DFT-r2SCAN gives Mg4Ir3Cu [I4/mmm] a width of hyperbolic range of 0.00 eV and a mean interband ε2 from 800 to 2500 nm of 42.

DFT-r2SCAN predicts that Cu2CoSe4 [C2/m] has a width of hyperbolic range of 0.00 eV and a mean interband ε2 from 800 to 2500 nm of 46.

DFT-r2SCAN gives BaCu3 [R-3m] a width of hyperbolic range of 0.00 eV and a mean interband ε2 from 800 to 2500 nm of 35.

DFT-r2SCAN predicts that Zr2TiNi2 [Immm] has a width of hyperbolic range of 0.00 eV and a mean interband ε2 from 800 to 2500 nm of 51.

DFT-r2SCAN gives Ti6Ge2Si [P-62m] a width of hyperbolic range of 0.00 eV and a mean interband ε2 from 800 to 2500 nm of 37.

DFT-r2SCAN predicts that Sc4Zn [I4/mmm] has a width of hyperbolic range of 0.00 eV and a mean interband ε2 from 800 to 2500 nm of 30.

DFT-r2SCAN predicts that Ga6Sn [P4/nbm] has a width of hyperbolic range of 0.00 eV and a mean interband ε2 from 800 to 2500 nm of 134.

DFT-r2SCAN gives MgPt3B [C2] a width of hyperbolic range of 0.00 eV and a mean interband ε2 from 800 to 2500 nm of 42.

DFT-r2SCAN gives Sc5IrPt2 [Pbam] a width of hyperbolic range of 0.00 eV and a mean interband ε2 from 800 to 2500 nm of 34.

DFT-r2SCAN gives La2Pd2Au [P4/mbm] a width of hyperbolic range of 0.00 eV and a mean interband ε2 from 800 to 2500 nm of 33.

DFT-r2SCAN predicts that Ca2PdCu4Ga3 [P-4m2] has a width of hyperbolic range of 0.00 eV and a mean interband ε2 from 800 to 2500 nm of 39.

DFT-r2SCAN gives Ca8AuIn2 [C2/m] a width of hyperbolic range of 0.00 eV and a mean interband ε2 from 800 to 2500 nm of 33.